{"compound": "Rb3SmTb2Te6", "space_group": "C2/m", "method": "r²SCAN+rVV10", "mean atomic volume [Å3/atom]": 37}
{"compound": "PbPdIrO6 (lead palladium iridium oxide)", "space_group": "P-31c, no. 163", "method": "r2SCAN", "magnitude of the Ir spin magnetic moment with spin-orbit coupling [μB]": 0.79, "magnitude of the O spin magnetic moment with spin-orbit coupling [μB]": 0.15}
{"compound": "Cu2Au8Sn", "space_group": "Cmmm", "method": "r2SCAN", "intraband plasma frequency [eV]": 5.81, "√⟨v_F²⟩ [×10⁵ m/s]": 9.03, "electrical resistivity times electron MFP [×10⁻¹⁶ Ω m²]": 13.8, "minimum plasma energy ħω_p [eV]": 5.33, "maximum plasma frequency [eV]": 6.06, "ρλ product along the best axis [×10⁻¹⁶ Ω m²]": 13.0}
{"compound": "CsPuVI6", "space_group": "P312", "method": "r²SCAN+U", "magnetic moment per atom [μB/atom]": 0.9}
{"compound": "La-Rh-Zn-Ga compound La2RhZn4Ga3", "space_group": "P-4m2, no. 115", "method": "r2SCAN", "5d orbital population per La atom (occupied states)": 2.3, "mean energy of the filled lanthanum 5d states measured from the Fermi level [eV]": -2.32, "4f orbital population per La atom (occupied states)": 0.2, "mean energy of the filled lanthanum 4f states measured from the Fermi level [eV]": -1.53, "4d orbital population per Rh atom (occupied states)": 8.6, "mean energy of the filled rhodium 4d states measured from the Fermi level [eV]": -2.01}
{"compound": "Hf4C2AsSe", "space_group": "P-6m2", "method": "SevenNet-0 (machine-learned potential)", "formation enthalpy [eV/atom]": -1.1}
{"compound": "In5SnBi2AsTe", "space_group": "P1, no. 1", "method": "MACE-MPA-0 (machine-learned potential)", "formation enthalpy [eV/atom]": -0.1}
{"compound": "Zr3Nb4N7 (zirconium niobium nitride)", "space_group": "R-3m, no. 166", "system": "pressure: 6 GPa", "method": "r2SCAN", "mean atomic volume [Å3/atom]": 11}
{"compound": "MgSc2InN", "space_group": "P4/mmm", "method": "rev-vdW-DF2", "calculated electronic band gap [eV]": 0.0}
{"compound": "Mg-Ni compound Mg4Ni", "space_group": "I4/m, no. 87", "method": "r2SCAN", "intraband plasma frequency [eV]": 5.16, "√⟨v_F²⟩ [×10⁵ m/s]": 7.61, "electrical resistivity times electron MFP [×10⁻¹⁶ Ω m²]": 14.8, "minimum plasma energy ħω_p [eV]": 4.94, "maximum plasma frequency [eV]": 5.27, "ρλ product along the best axis [×10⁻¹⁶ Ω m²]": 14.6}
{"compound": "Ga2TiO5", "space_group": "Cmcm", "method": "r2SCAN", "B/G": 2.60, "longitudinal elastic wave velocity (vl) [km s⁻¹]": 7.55, "vt [km s⁻¹]": 3.81, "average elastic wave velocity vm [km s⁻¹]": 4.27, "Debye temperature [K]": 570, "glass limit of κ_lat [W/m·K]": 1.7}
{"compound": "Co-Ni-Au-Al compound CoNi2AuAl4", "space_group": "R-3m, no. 166", "method": "r2SCAN", "closest Ni–Al contact distance [Å]": 2.41, "closest Co–Al contact distance [Å]": 2.43, "closest Au–Al contact distance [Å]": 2.60}